Calculated properties

Formula	Symmetry	Theory	Remark	Result
Ta<sub>5</sub>WMo<sub>6</sub>	Immm	HSEsol	-	cell volume V (24 atoms) 384.7 Å³; volume per atom 16.03 Å³
Mn<sub>10</sub>Si<sub>3</sub>Sb<sub>3</sub>	P-62m	r2SCAN meta-GGA	-	cell volume 239.8 Å³; number of atoms in the cell 16
TiTaNb<sub>2</sub>C<sub>2</sub>	P3m1	r2SCAN meta-GGA	-	unit cell volume (Z = 1) 82.63 Å³; volume per atom 13.77 Å³
Dy3Ni2As2P2	C2/c	DFT (PBE)	-	conventional cell volume (Z = 4) 699.5 Å³
CaHfAg<sub>2</sub>Sn<sub>4</sub>	P4/mmm	PET-OMat-S (machine-learned potential)	-	volume of the conventional unit cell (Z = 1) 185.6 Å³
C<sub>6</sub>H<sub>4</sub>Cl<sub>2</sub>CuN<sub>2</sub>	P2<sub>1</sub>/c	r2SCAN+rVV10	-	conventional cell volume (Z = 4) 784.8 Å³; volume per atom 13.08 Å³
ErCo2B2	I4/mmm	r2SCAN meta-GGA	-	volume of the unit cell 113.8 Å³; number of formula units Z 2
Ti<sub>5</sub>Al	P-62m	revTPSS	-	unit cell volume 98.78 Å³; number of formula units Z 1
Mo<sub>6</sub>CuAg	Pm-3	BEEF-vdW	-	volume of the unit cell 125.0 Å³; number of atoms in the cell 8
Np<sub>2</sub>H<sub>2</sub>Br<sub>3</sub>Cl	P3m1	r2SCAN+rVV10	-	unit cell volume (8 atoms) 185.1 Å³; volume per atom 23.14 Å³
spinel magnesium scandium selenide	Fd-3m	r2SCAN+rVV10	-	volume of the conventional unit cell 1380 Å³; number of formula units Z 8
SnSi<sub>2</sub>	P6/mmm	GFN1-xTB (tight binding)	doubtful: it relaxed to a cell whose proportions differ from the given one's by over 8%	unit cell volume 51.29 Å³; number of formula units Z 1